Calculated properties

Within r²SCAN, Ca4Pt3Ag (space group R-3m) is found to have a 5d-projected electron count per Pt site in the occupied bands of 9.5, a centroid of the occupied Pt 5d PDOS (EF = 0) of -2.78 eV, a 4d-projected electron count per Ag site in the occupied bands of 9.9 and a centroid of the occupied Ag 4d PDOS (EF = 0) of -5.20 eV. Within rev-vdW-DF2, chalcopyrite AgInS2 (space group I-42d) is found to have a calculated min. direct gap of 0.25 eV. In the lab, AgInS2 (I-42d) shows a band gap of 1.87 eV (chalcopyrite, direct). Within r²SCAN, InS4Sc2 (space group Fd-3m) is found to have an unscreened Drude plasma frequency ħω_p of 2.53 eV, an energy of the lowest plasmon mode of 18.11 eV, a solar absorptivity of the opaque material of 76 %, a visible light transmittance of a 10 nm film of 86 % and an avg. Im ε_inter for λ from 800 to 2500 nm of 4.4. GaIn6Sn5 (space group Immm) was studied in r²SCAN, where its resistivity × MFP, worst axis equals 15.7 ×10⁻¹⁶ Ω m². Within r2SCAN with HSE06 band edges, a Tb dopant on a Bi site in BiO6VZn2 (space group P-1) (remark: 4f levels left out) is found to have a transition level ε(1+/0) measured from the VBM of 0.84 eV and a transition level ε(1+/0) measured down from the CBM of 3.21 eV. STl2 (space group P31m) was studied in r2SCAN+rVV10, where its distance to the convex hull equals 0.0 meV/atom, its energy of cohesion equals 3.01 eV atom⁻¹, its density ρ equals 8.43 g/cm³ and its spin-orbit-corrected formation energy per atom equals -0.349 eV atom⁻¹. Experimentally, STl2 (R-3) has a cohesive energy of 2.52 eV per atom (heats of formation) and a density of 8460 kg/m³ (298 K). Experimentally, STl2 (anti-CdI2 type) has a formation enthalpy of -97 kJ/mol. Within r²SCAN, GeIr3Sc2 (space group R-3m) is found to have a principal EFG component Vzz at the Sc site of -0.25 ×10²¹ V/m², a η of the EFG at Sc of 0.00, a Sc quadrupolar coupling magnitude of 1.31 MHz, a highest ν_NQR(Sc) of 0.281 MHz, a principal EFG component Vzz at the Ge site of -7.66 ×10²¹ V/m² and a η of the EFG at Ge of 0.00. Within r²SCAN, PtSc6O12 (space group R-3) (at 300 K) is found to have a phonon thermal conductivity along the a axis of 4.0 W m⁻¹ K⁻¹, a κL,b of 4.0 W m⁻¹ K⁻¹ and a phonon thermal conductivity parallel to c of 5.2 W m⁻¹ K⁻¹.